Simulation summary

Calculations on Fr6BaCl8 [Fm-3m, #225] with r2SCAN+rVV10 yield a volume of the unit cell (Z = 4) of 2794 Å³.
Calculations on ScMoGaGe3 [C2] with r2SCAN yield a volume of the unit cell (Z = 2) of 196.1 Å³.